HfO2 (Pca21) was studied in r²SCAN, where its Fröhlich coupling constant α for electrons equals 3.36, its Eb (electron polaron) equals 269 meV, its hole Fröhlich coupling constant equals 3.36, its stabilisation energy of the hole polaron equals 268 meV and its polaron effective mass mp* (holes) equals 5.0 m₀.

An As_{S} center in hafnium sulfide (HfS3) (Cmcm) (Wyckoff position 8g (0.2, 0.91, 0.25)) was studied in HSE, where its (2+/3+) thermodynamic transition level above the valence band edge equals 0.15 eV, its (2+/3+) thermodynamic transition level below the conduction band edge equals 1.64 eV, its (+/2+) thermodynamic transition level above the valence band edge equals 0.35 eV, its (+/2+) thermodynamic transition level below the conduction band edge equals 1.44 eV, its (0/+) thermodynamic transition level above the valence band edge equals 0.88 eV and its donor ionization energy (0/+) equals 0.91 eV.

A F_{S} center in GeS2 (P4_2/nmc) was studied in r2SCAN+rVV10 with HSE06 band edges, where its number of singly occupied orbitals in the +1 charge state equals 0.00, its number of singly occupied orbitals in the 0 charge state equals 1 and its number of singly occupied orbitals in the -1 charge state equals 0.00.

Within r2SCAN+SOC, hole carriers in UCs2O2Br4 (P2_1/c) (remark: The holes are so heavy that they may hop rather than move in bands, which the calculation assumes) is found to have a thermopower at 600 K for a doping level of 1e+18 cm⁻³ of 778 μV K⁻¹, a thermopower at 600 K for a doping level of 1e+19 cm⁻³ of 580 μV K⁻¹, a thermopower at 600 K for a doping level of 1e+20 cm⁻³ of 382 μV K⁻¹ and a thermopower at 600 K for a doping level of 1e+21 cm⁻³ of 184 μV K⁻¹.

Within r²SCAN, lanthanum thorium hydride (LaThH4) (I4_1/amd) is found to have an incompressibility of 80 GPa.

A Ba_{K} center in potassium copper sulfide (KCu4S3) (P4/mmm) (1/4 substitution) was studied in GAM (remark: doubtful: it includes the strain energy of another functional's geometry), where its substitution energy equals -1.42 eV.

The (100) surface of FeBe5 intermetallic (F-43m) (top layer half a layer of Be, then 2 Be) was studied in r²SCAN, where its work function equals 4.87 eV.

Aurivillius-phase Nb2Bi2SrO9 (Cmc2_1) was studied in revPBE, where its formation energy per atom equals -2.14 eV atom⁻¹.

Within r²SCAN, Si on Hf's site next to interstitial H in HfSiO4 (I41/amd) is found to have a (+/2+) thermodynamic transition level above the valence band edge of -0.23 eV and a (-/+) thermodynamic transition level above the valence band edge of 3.10 eV.

A Mn_{Li} center in Li2B6O9F2 (Cc) (4a position with (x, y, z) = (0, 0.04, 0)) was studied in r2SCAN with HSE06 band edges, where its zero-phonon line energy E_ZPL for capture of a hole by the defect with charge -1 equals 5.54 eV, its reorganisation energy λ for hole capture by a centre of charge -1 equals 2.57 eV, its mean energy of the phonons coupled to hole capture by a centre of charge -1 equals 94 meV, its classical hole capture barrier from the configuration coordinate diagram (initial charge -1) equals 0.86 eV, its emission maximum assuming radiative hole capture by a center of charge -1 equals 2.97 eV and its full width at half maximum of the emission band at room temperature for hole capture at charge -1 equals 1.19 eV.

Hg7MoAs6P7 (R3) was studied in r2SCAN+rVV10, where its incompressibility equals 32 GPa.

C6H5NO5S (P-1) was studied in r2SCAN+rVV10, where its C11 equals 44.6 GPa, its C12 equals 18.1 GPa, its C13 equals 20.6 GPa, its C22 equals 55.4 GPa, its C23 equals 11.9 GPa and its C33 equals 29.0 GPa.

zirconium tantalum molybdenum silicide (ZrTaMoSi6) (P2) was studied in HISS+SOC, where its calculated Eg equals 0.00 eV.

The (010) surface of Y3Se2S (Immm) was studied in r2SCAN+rVV10, where its surface energy per unit area equals 0.69 J/m^2.

InCu2BSe4 (I-4) was studied in SG4, where its softest optical mode frequency at q = 0 (negative if unstable) equals 52.82 cm^-1.

Hole carriers in Ag2SiS3 (Cmc2_1) was studied in HSE06+SOC, where its thermopower at room temperature for a doping level of 1e+18 cm⁻³ equals 544 μV K⁻¹, its thermopower at room temperature for a doping level of 1e+19 cm⁻³ equals 346 μV K⁻¹, its thermopower at room temperature for a doping level of 1e+20 cm⁻³ equals 156 μV K⁻¹ and its thermopower at room temperature for a doping level of 1e+21 cm⁻³ equals 40 μV K⁻¹.